Simulation summary

HfNb3C2P2 (space group P3m1) by AM05 → cell volume (8 atoms) 109.3 Å³
MnNb₄S₈ (space group P6₃/mmc, #194) by r2SCAN meta-GGA → cell volume (Z = 2) 487.5 Å³, volume per atom 18.75 Å³
CoZnSb (space group F-43m) by DFT (PBEsol) → cell volume 196.6 Å³, number of formula units Z 4
Hg2Zn5Se2Te5 (space group R3m) by optB88-vdW → cell volume (hexagonal axes) 1263 Å³, number of atoms in the cell 42, volume per atom 30.08 Å³
K₂MoOF₅ (space group I4mm, #107) by r2SCAN meta-GGA → cell volume (18 atoms) 292.0 Å³
LuPd3 (space group Pm-3m) by PBE0 → cell volume 67.16 Å³, number of atoms in the cell 4
Sr2P2S6 (space group P21/c) by r2SCAN meta-GGA → cell volume (Z = 2) 484.4 Å³, volume per atom 24.22 Å³
Cr2AlC MAX phase (space group P63/mmc) by vdW-DF3-opt2 → cell volume 87.68 Å³, number of atoms in the cell 8
Pt₂Au (space group I4/mmm, #139) by DFT (PBEsol) → cell volume (6 atoms) 93.96 Å³
marcasite-type RuAs2 (space group Pnnm) by DFT (PBEsol) → cell volume 99.44 Å³, number of formula units Z 2
HfCu4Ag (space group F-43m) by r2SCAN meta-GGA → cell volume 327.6 Å³, number of atoms in the cell 24
NbVIr₂ (space group P4/mmm, #123) by PET-OMAD-S (machine-learned potential) → cell volume 58.18 Å³, number of formula units Z 1
In₃As₂Sb (space group Cm, #8) by DFT (PBE) → cell volume (12 atoms) 381.8 Å³
Ti₂RuPdSb₂ (space group I4̄2d, #122) by r2SCAN meta-GGA → cell volume 463.2 Å³, number of formula units Z 4
NiCu₂Ag (space group P2/m, #10) by r2SCAN meta-GGA (remark: doubtful) → cell volume 101.5 Å³, number of formula units Z 2, volume per atom 12.69 Å³
HgHCO₃ (space group P1̄, #2) by HSE06+D3 → cell volume 161.0 Å³, number of atoms in the cell 12
Cs6AgAuSe2 (space group P-6m2) by HSE06 hybrid DFT → cell volume 611.0 Å³, number of formula units Z 1
TiTa2AgZnSn2Ge (space group Cm) by r2SCAN meta-GGA → cell volume 3051 Å³, number of atoms in the cell 160, volume per atom 19.07 Å³
BaIr2Ga5 (space group Immm) by optPBE-vdW → cell volume 331.5 Å³, number of formula units Z 2, volume per atom 20.72 Å³
TaW3B4 (space group Pmm2) by PET-OMAD-S (machine-learned potential) → cell volume (8 atoms) 83.80 Å³
RbK₅P₂ (space group P3m1, #156) by HSE06 hybrid DFT → cell volume 289.1 Å³, number of formula units Z 1
Fe₆PtNi (space group I4/mmm, #139) by PET-OMat-S (machine-learned potential) → cell volume 198.0 Å³, number of atoms in the cell 16
MgCu₂Sn (space group P4/mmm, #123) by r2SCAN meta-GGA → cell volume (4 atoms) 64.54 Å³, volume per atom 16.14 Å³
WMo₃P₆SbAs (space group Cm, #8) by PET-OMAD-S (machine-learned potential) → cell volume 371.2 Å³, number of formula units Z 2, volume per atom 15.47 Å³
Sc₆OsTe₂ (space group P6̄2m, #189) by r2SCAN meta-GGA → cell volume (Z = 1) 200.0 Å³
Na2Fe(HPO3)2 (space group Pnma) by r2SCAN+U → cell volume (52 atoms) 606.3 Å³
zircon-type scandium arsenate (space group I4₁/amd, #141) by r2SCAN meta-GGA → cell volume (24 atoms) 276.7 Å³, volume per atom 11.53 Å³
Mg₅TeSe₄ (space group Immm, #71) by r2SCAN meta-GGA → cell volume 431.6 Å³, number of atoms in the cell 20
TiNb2MoN4 (space group P3m1) by r2SCAN meta-GGA → cell volume 82.85 Å³, number of formula units Z 1
ilmenite-type zinc metastannate (space group R3̄, #148) by DFT (PBEsol) → cell volume (hexagonal axes, Z = 6) 341.2 Å³
Na2Mg2CS (space group P4mm) by WC → cell volume (6 atoms) 110.1 Å³
Ru₃Pt₂Ag (space group Cm, #8) by PET-OMat-S (machine-learned potential) → cell volume 179.7 Å³, number of atoms in the cell 12